Calculated properties

Q: What does r²SCAN+rVV10 give for a (11-20)-oriented surface of ordered Mg0.2Cd0.8Te [R3m] (terminated by MgCd4Te5 over MgCd4Te5)?
A: The theoretical surface band gap is 1.40 eV.

Q: What does r²SCAN shifted to the HSE06 gap give for AgPuO(PO4) [C2/c]?
A: The RI (589 nm, ⊥ bc plane) is 1.80, the b-axis refractive index at 589 nm is 1.89 and the refractive index along the c axis at 589 nm is 2.22.